{"compound": "CaLa₂ZrSe₆ (calcium lanthanum zirconium selenide)", "space_group": "P2₁/c, monoclinic", "method": "PET-MAD, harmonic, at constant volume, on a structure that the potential relaxed and DFT didn't", "MLIP harmonic C_V(298 K) [J/(mol K)]": 240}
{"compound": "intermetallic MnCo₅Al₄", "space_group": "P4/mmm, tetragonal", "method": "r2SCAN", "hull distance [meV per atom]": 16, "cohesive energy [eV/atom]": 4.57, "DOS at the Fermi level [per eV per atom]": 0.26, "band-structure Sommerfeld coefficient γ_band [mJ/(mol K²)]": 6.1, "density [g/cc]": 6.65}
{"compound": "intermetallic Sc₃NiIr₂Al₃", "space_group": "P6̄2m, hexagonal", "method": "r2SCAN", "hull distance [meV per atom]": 64, "cohesive energy [eV/atom]": 5.52, "DOS at the Fermi level [per eV per atom]": 0.58, "band-structure Sommerfeld coefficient γ_band [mJ/(mol K²)]": 12.42, "density [g/cc]": 7.37, "ΔH_f (incl. SOC) [eV/atom]": -0.876}
{"compound": "CuFeP₂ (copper iron phosphide)", "space_group": "P2₁/m, monoclinic", "method": "PBEsol+DMFT", "electronic specific-heat coefficient γ [mJ/(mol K²)]": 4.880}
{"compound": "Mg4Ag5Sn", "space_group": "P4/mmm", "method": "r2SCAN", "hull distance [meV per atom]": 38, "cohesive energy [eV/atom]": 2.58, "DOS at the Fermi level [per eV per atom]": 0.25, "band-structure Sommerfeld coefficient γ_band [mJ/(mol K²)]": 5.9, "density [g/cc]": 6.70, "ΔH_f (incl. SOC) [eV/atom]": -0.139}
{"compound": "Ti₃Ge (titanium germanide)", "space_group": "I4̄, tetragonal", "method": "r2SCAN", "C_v(50 K) [J/(mol K)]": 17.2, "C_v(100 K) [J/(mol K)]": 52.8, "C_v(200 K) [J/(mol K)]": 83.2, "C_v(298 K) [J/(mol K)]": 91.6, "C_v(600 K) [J/(mol K)]": 97.6, "C_v(1000 K) [J/(mol K)]": 99.2}
{"compound": "Pt₂InTe₃ (platinum indium telluride)", "space_group": "P3̄m1, trigonal", "method": "r2SCAN+rVV10", "hull distance [meV per atom]": 1, "cohesive energy [eV/atom]": 4.22, "DOS at the Fermi level [per eV per atom]": 0.26, "band-structure Sommerfeld coefficient γ_band [mJ/(mol K²)]": 3.72, "density [g/cc]": 9.91, "ΔH_f (incl. SOC) [eV/atom]": -0.454}
{"compound": "Ca10Sn6F", "space_group": "I-42m", "method": "r2SCAN", "hull distance [meV per atom]": 5, "cohesive energy [eV/atom]": 3.50, "DOS at the Fermi level [per eV per atom]": 0.67, "band-structure Sommerfeld coefficient γ_band [mJ/(mol K²)]": 26.9, "density [g/cc]": 3.74, "ΔH_f (incl. SOC) [eV/atom]": -1.075}
{"compound": "intermetallic FeIr₃", "space_group": "P4/mmm, tetragonal", "method": "PBEsol+DMFT", "electronic specific-heat coefficient γ [mJ/(mol K²)]": 14.440}
{"compound": "intermetallic Sr₂PdAg₃Zn₄", "space_group": "P4̄m2, tetragonal", "method": "r2SCAN", "hull distance [meV per atom]": 57, "cohesive energy [eV/atom]": 2.51, "DOS at the Fermi level [per eV per atom]": 0.44, "band-structure Sommerfeld coefficient γ_band [mJ/(mol K²)]": 10.4, "density [g/cc]": 6.80}
{"compound": "intermetallic SrLa₃Mg₄", "space_group": "Pmmm, orthorhombic", "method": "r2SCAN", "hull distance [meV per atom]": 26, "cohesive energy [eV/atom]": 2.65, "DOS at the Fermi level [per eV per atom]": 0.91, "band-structure Sommerfeld coefficient γ_band [mJ/(mol K²)]": 17.20, "density [g/cc]": 3.81}
{"compound": "SrIr₂As₂ (strontium iridium arsenide)", "space_group": "I4/mmm, tetragonal", "method": "r2SCAN", "hull distance [meV per atom]": 29, "cohesive energy [eV/atom]": 5.05, "DOS at the Fermi level [per eV per atom]": 0.41, "band-structure Sommerfeld coefficient γ_band [mJ/(mol K²)]": 4.85, "density [g/cc]": 10.22, "ΔH_f (incl. SOC) [eV/atom]": -0.673}
{"compound": "intermetallic Ti₄BeBi₂", "space_group": "I4/mcm, tetragonal", "method": "r2SCAN+DMFT at 600 K with a fixed double counting", "magnetic-ion contribution to the states at the poorer edge of the DMFT gap (0 if there is no gap or a wide band sets it) [%]": 0.00, "electronic heat capacity coefficient by DMFT [mJ/(mol K²)]": 34.44}
{"compound": "La₂RuRh₄B₄ (lanthanum ruthenium rhodium boride)", "space_group": "Fmmm, orthorhombic", "method": "r2SCAN, quasi-harmonic to first order, at constant pressure, with the electrons' part, if any", "constant-pressure heat capacity C_p at room temperature computed with the r2SCAN functional [J/(mol K)]": 234}
{"compound": "intermetallic Cu₆AgAu₅", "space_group": "Cmmm, orthorhombic", "method": "r2SCAN", "hull distance [meV per atom]": 21, "cohesive energy [eV/atom]": 3.65, "DOS at the Fermi level [per eV per atom]": 0.29, "band-structure Sommerfeld coefficient γ_band [mJ/(mol K²)]": 8.2, "density [g/cc]": 14.06, "ΔH_f (incl. SOC) [eV/atom]": -0.045}
{"compound": "Ti₂SiAsTe₂", "space_group": "P4̄m2, tetragonal", "method": "PBEsol+DMFT", "electronic specific-heat coefficient γ [mJ/(mol K²)]": 5.706}
{"compound": "La₂AsTe", "space_group": "R3̄m, rhombohedral", "method": "r2SCAN+rVV10", "hull distance [meV per atom]": 0.0, "cohesive energy [eV/atom]": 5.41, "DOS at the Fermi level [per eV per atom]": 0.44, "band-structure Sommerfeld coefficient γ_band [mJ/(mol K²)]": 4.16, "density [g/cc]": 6.33, "ΔH_f (incl. SOC) [eV/atom]": -1.904}
{"compound": "NiAsP", "space_group": "P2₁3, cubic", "method": "r2SCAN", "hull distance [meV per atom]": 32, "cohesive energy [eV/atom]": 3.96, "DOS at the Fermi level [per eV per atom]": 0.14, "band-structure Sommerfeld coefficient γ_band [mJ/(mol K²)]": 1.02, "density [g/cc]": 6.24}
{"compound": "intermetallic Sc₂ZrCo", "space_group": "Imm2, orthorhombic", "method": "r2SCAN", "hull distance [meV per atom]": 62, "cohesive energy [eV/atom]": 4.73, "DOS at the Fermi level [per eV per atom]": 0.75, "band-structure Sommerfeld coefficient γ_band [mJ/(mol K²)]": 7.04, "density [g/cc]": 5.03}
{"compound": "intermetallic FeCoGaAl", "space_group": "I4̄m2, tetragonal", "method": "r2SCAN", "hull distance [meV per atom]": 101, "cohesive energy [eV/atom]": 4.18, "DOS at the Fermi level [per eV per atom]": 0.25, "band-structure Sommerfeld coefficient γ_band [mJ/(mol K²)]": 2.32, "density [g/cc]": 7.30}
{"compound": "Nb₂Mn₃Si (niobium manganese silicide)", "space_group": "R3̄m, rhombohedral", "method": "PBEsol+DMFT", "electronic specific-heat coefficient γ [mJ/(mol K²)]": 60.18}
{"compound": "HfZrCo2", "space_group": "P4/mmm", "method": "r2SCAN", "hull distance [meV per atom]": 2, "cohesive energy [eV/atom]": 5.74, "DOS at the Fermi level [per eV per atom]": 0.47, "band-structure Sommerfeld coefficient γ_band [mJ/(mol K²)]": 4.40, "density [g/cc]": 9.92, "ΔH_f (incl. SOC) [eV/atom]": -0.368}
{"compound": "intermetallic AgAu₃Zn₈", "space_group": "Fmmm, orthorhombic", "method": "r2SCAN", "hull distance [meV per atom]": 52, "cohesive energy [eV/atom]": 2.20, "DOS at the Fermi level [per eV per atom]": 0.31, "band-structure Sommerfeld coefficient γ_band [mJ/(mol K²)]": 8.8, "density [g/cc]": 10.19, "ΔH_f (incl. SOC) [eV/atom]": -0.131}
{"compound": "intermetallic Ni₂Pt₂Al", "space_group": "C2/m, monoclinic", "method": "PBEsol+DMFT", "electronic specific-heat coefficient γ [mJ/(mol K²)]": 19.360}
{"compound": "TiIrPtNi", "space_group": "Pmmm", "method": "PBEsol+DMFT", "electronic specific-heat coefficient γ [mJ/(mol K²)]": 11.592}
{"compound": "ZrPd5Sb", "space_group": "P4/mmm", "method": "r2SCAN", "hull distance [meV per atom]": 29, "cohesive energy [eV/atom]": 4.75, "DOS at the Fermi level [per eV per atom]": 0.29, "band-structure Sommerfeld coefficient γ_band [mJ/(mol K²)]": 4.76, "density [g/cc]": 10.1, "ΔH_f (incl. SOC) [eV/atom]": -0.640}
{"compound": "intermetallic CaCo₂Pb₂", "space_group": "I4/mmm, tetragonal", "method": "PBEsol+DMFT", "electronic specific-heat coefficient γ [mJ/(mol K²)]": 9.095}
{"compound": "Ca3NiAl3Si2", "space_group": "P-62m", "system": "(10-10) surface, 11.8 Å film", "method": "PBEsol+DMFT", "electronic specific-heat coefficient γ [mJ/(mol K²)]": 12.627}
{"compound": "Ca2SnO2S2", "space_group": "C2/m", "method": "r2SCAN", "lattice vibrational entropy at 50 K [J/(mol K)]": 14.0, "lattice vibrational entropy at 100 K [J/(mol K)]": 51.1, "lattice vibrational entropy at 200 K [J/(mol K)]": 123.9, "lattice vibrational entropy at 298 K [J/(mol K)]": 179.9, "lattice vibrational entropy at 600 K [J/(mol K)]": 292.6, "lattice vibrational entropy at 1000 K [J/(mol K)]": 379.4}
{"compound": "BaCuSnP", "space_group": "P4/nmm", "method": "r2SCAN+rVV10", "hull distance [meV per atom]": 83, "cohesive energy [eV/atom]": 3.95, "DOS at the Fermi level [per eV per atom]": 0.59, "band-structure Sommerfeld coefficient γ_band [mJ/(mol K²)]": 5.56, "density [g/cc]": 5.78, "ΔH_f (incl. SOC) [eV/atom]": -0.612}
{"compound": "intermetallic ScPd₁₂Bi₃", "space_group": "P4/mmm, tetragonal", "method": "r2SCAN", "hull distance [meV per atom]": 16, "cohesive energy [eV/atom]": 4.14, "DOS at the Fermi level [per eV per atom]": 0.55, "band-structure Sommerfeld coefficient γ_band [mJ/(mol K²)]": 20.6, "density [g/cc]": 12.01, "ΔH_f (incl. SOC) [eV/atom]": -0.346}
{"compound": "Ca₂CuRuO₆ (calcium copper ruthenium oxide)", "space_group": "P2₁/c, monoclinic", "method": "r2SCAN", "lattice vibrational entropy at 50 K [J/(mol K)]": 8, "lattice vibrational entropy at 100 K [J/(mol K)]": 40, "lattice vibrational entropy at 200 K [J/(mol K)]": 122, "lattice vibrational entropy at 298 K [J/(mol K)]": 195, "lattice vibrational entropy at 600 K [J/(mol K)]": 348, "lattice vibrational entropy at 1000 K [J/(mol K)]": 471}